Calculated properties

Formula; Space group; Theory; Result
Ti3CSe; Cmcm; r²SCAN; "plasma frequency 2.5 eV; root-mean-square Fermi velocity 0.28 ×10⁶ m/s; N_↑(EF) + N_↓(EF) 0.40 per eV per atom; electron–phonon coupling constant λ 0.36; transport e-ph coupling strength (λtr) 0.36; phonon energy ħω where cumulative λtr(ω) reaches λtr/2 28 meV"
Zr3Rh4; No. 148; r²SCAN; "plasma frequency 2.6 eV; root-mean-square Fermi velocity 0.26 ×10⁶ m/s; electron–phonon coupling-weighted log-average phonon energy ħω_log 7.2 meV; Allen–Dynes root-mean-square phonon frequency ω2 12 meV; product λ⟨ω²⟩ of electron-phonon coupling strength and mean-square phonon energy 120 meV²; phonon energy ħω where cumulative λ(ω) reaches λ/2 8.5 meV"
Ca2Ni3Cu; No. 166; r²SCAN; "plasma frequency 3.6 eV; root-mean-square Fermi velocity 0.33 ×10⁶ m/s; electron–phonon coupling-weighted log-average phonon energy ħω_log 17 meV; Allen–Dynes root-mean-square phonon frequency ω2 18 meV; product λ⟨ω²⟩ of electron-phonon coupling strength and mean-square phonon energy 85 meV²; phonon energy ħω where cumulative λ(ω) reaches λ/2 18 meV"
Nb5B6; No. 65; r²SCAN; "ħω_p,a 5.3 eV; b-axis plasma energy 5.1 eV; c-axis plasma frequency 4.8 eV"
TiCu3; No. 59; r²SCAN; "plasma frequency 3.8 eV; root-mean-square Fermi velocity 0.33 ×10⁶ m/s; electron–phonon coupling-weighted log-average phonon energy ħω_log 17 meV; Allen–Dynes root-mean-square phonon frequency ω2 21 meV; product λ⟨ω²⟩ of electron-phonon coupling strength and mean-square phonon energy 150 meV²; phonon energy ħω where cumulative λ(ω) reaches λ/2 18 meV"
Y2Pt2In; No. 127; r²SCAN; "plasma frequency 4.4 eV; root-mean-square Fermi velocity 0.52 ×10⁶ m/s; electron–phonon coupling-weighted log-average phonon energy ħω_log 9.3 meV; Allen–Dynes root-mean-square phonon frequency ω2 12 meV; product λ⟨ω²⟩ of electron-phonon coupling strength and mean-square phonon energy 74 meV²; phonon energy ħω where cumulative λ(ω) reaches λ/2 8.9 meV"
LaYPd4Sn2; P-6m2; r²SCAN; "plasma frequency 4.8 eV; root-mean-square Fermi velocity 0.61 ×10⁶ m/s; N_↑(EF) + N_↓(EF) 0.50 per eV per atom; electron–phonon coupling constant λ 0.44; transport e-ph coupling strength (λtr) 0.45; phonon energy ħω where cumulative λtr(ω) reaches λtr/2 9.8 meV"
Zr6Pd7Al16; Fm-3m; r²SCAN; "plasma frequency 2.7 eV; root-mean-square Fermi velocity 0.45 ×10⁶ m/s; electron–phonon coupling-weighted log-average phonon energy ħω_log 13 meV; Allen–Dynes root-mean-square phonon frequency ω2 19 meV; product λ⟨ω²⟩ of electron-phonon coupling strength and mean-square phonon energy 120 meV²; phonon energy ħω where cumulative λ(ω) reaches λ/2 11 meV"
HfVSi; No. 129; r²SCAN; "ħω_p,a 4.3 eV; c-axis plasma frequency 2.8 eV"
YNiAl4Ge2; No. 166; r²SCAN; "plasma frequency 3.5 eV; root-mean-square Fermi velocity 0.75 ×10⁶ m/s; electron–phonon coupling-weighted log-average phonon energy ħω_log 25 meV; Allen–Dynes root-mean-square phonon frequency ω2 30 meV; product λ⟨ω²⟩ of electron-phonon coupling strength and mean-square phonon energy 160 meV²; phonon energy ħω where cumulative λ(ω) reaches λ/2 29 meV"
Pd6Sn2As; No. 189; r²SCAN; "ħω_p,a 4.3 eV; c-axis plasma frequency 4.3 eV"
CaZn2; No. 74; r²SCAN; "ħω_p,a 5.1 eV; b-axis plasma energy 4.2 eV; c-axis plasma frequency 4.7 eV"
Y2MgGe2; No. 127; r²SCAN; "plasma frequency 2.7 eV; root-mean-square Fermi velocity 0.51 ×10⁶ m/s; electron–phonon coupling-weighted log-average phonon energy ħω_log 18 meV; Allen–Dynes root-mean-square phonon frequency ω2 20 meV; product λ⟨ω²⟩ of electron-phonon coupling strength and mean-square phonon energy 74 meV²; phonon energy ħω where cumulative λ(ω) reaches λ/2 19 meV"
CaGa2; P63/mmc; r²SCAN; "ħω_p,a 2.1 eV; c-axis plasma frequency 1.5 eV"
L12 TaRh3; -; PBEsol+SOC; "plasma frequency 5.5 eV; root-mean-square Fermi velocity 0.58 ×10⁶ m/s; electron–phonon coupling-weighted log-average phonon energy ħω_log 21 meV; Allen–Dynes root-mean-square phonon frequency ω2 22 meV; product λ⟨ω²⟩ of electron-phonon coupling strength and mean-square phonon energy 110 meV²; phonon energy ħω where cumulative λ(ω) reaches λ/2 23 meV"
Sr3Rh8B6; Fmmm; r²SCAN; "plasma frequency 3.3 eV; root-mean-square Fermi velocity 0.47 ×10⁶ m/s; electron–phonon coupling-weighted log-average phonon energy ħω_log 27 meV; Allen–Dynes root-mean-square phonon frequency ω2 38 meV; product λ⟨ω²⟩ of electron-phonon coupling strength and mean-square phonon energy 420 meV²; phonon energy ħω where cumulative λ(ω) reaches λ/2 23 meV"
LaAuAl3; No. 107; PBEsol+SOC; "ħω_p,a 4.0 eV; c-axis plasma frequency 3.8 eV"
La8GeAs3Se4; No. 166; r²SCAN; "plasma frequency 3.7 eV; root-mean-square Fermi velocity 0.68 ×10⁶ m/s; N_↑(EF) + N_↓(EF) 0.34 per eV per atom; electron–phonon coupling constant λ 0.23; transport e-ph coupling strength (λtr) 0.27; phonon energy ħω where cumulative λtr(ω) reaches λtr/2 15 meV"
ThAu2; No. 191; r²SCAN; "ħω_p,a 4.4 eV; c-axis plasma frequency 4.8 eV"
CsCl-type LaIn; -; r²SCAN; "plasma frequency 3.2 eV; root-mean-square Fermi velocity 0.54 ×10⁶ m/s; electron–phonon coupling-weighted log-average phonon energy ħω_log 6.1 meV; Allen–Dynes root-mean-square phonon frequency ω2 9.1 meV; product λ⟨ω²⟩ of electron-phonon coupling strength and mean-square phonon energy 21 meV²; phonon energy ħω where cumulative λ(ω) reaches λ/2 5.8 meV"
Ti6Sn2As; No. 189; r²SCAN; "ħω_p,a 1.4 eV; c-axis plasma frequency 3.1 eV"
Fe6Ga; No. 166; GGA-PBEsol; "plasma frequency of the majority-spin carriers 3.3 eV; majority-spin density of states at the Fermi level 0.64 per eV per atom; EPC constant λ (majority spin) 0.37; spin-resolved λtr for the majority channel 0.35; spin-resolved plasma frequency (minority channel) 2.0 eV; minority-spin density of states at the Fermi level 0.38 per eV per atom"
Ba2PtIrN2; No. 47; PBEsol+SOC; "plasma frequency 4.4 eV; root-mean-square Fermi velocity 0.71 ×10⁶ m/s; N_↑(EF) + N_↓(EF) 0.30 per eV per atom; electron–phonon coupling constant λ 0.12; transport e-ph coupling strength (λtr) 0.13; phonon energy ħω where cumulative λtr(ω) reaches λtr/2 16 meV"
V2B3; No. 63; r²SCAN; "ħω_p,a 4.6 eV; b-axis plasma energy 4.0 eV; c-axis plasma frequency 5.1 eV"
sudburyite (palladium monoantimonide); No. 194; PBEsol+SOC; "plasma frequency 6.6 eV; root-mean-square Fermi velocity 0.86 ×10⁶ m/s; electron–phonon coupling-weighted log-average phonon energy ħω_log 9.1 meV; Allen–Dynes root-mean-square phonon frequency ω2 12 meV; product λ⟨ω²⟩ of electron-phonon coupling strength and mean-square phonon energy 69 meV²; phonon energy ħω where cumulative λ(ω) reaches λ/2 8.0 meV"
ScMg2Rh3; No. 164; r²SCAN; "ħω_p,a 6.1 eV; c-axis plasma frequency 5.9 eV"
full-Heusler Co2MnSi; -; GGA-PBEsol; "plasma frequency of the majority-spin carriers 4.6 eV; majority-spin density of states at the Fermi level 0.30 per eV per atom; EPC constant λ (majority spin) 0.21; spin-resolved λtr for the majority channel 0.22"
IrPdB; No. 43; r²SCAN; "ħω_p,a 3.7 eV; b-axis plasma energy 2.7 eV; c-axis plasma frequency 3.5 eV"